[GGA-PBEsol] trigonal YCu2P2 in P-3m1: unit cell volume = 81.65 Å³, number of formula units Z = 1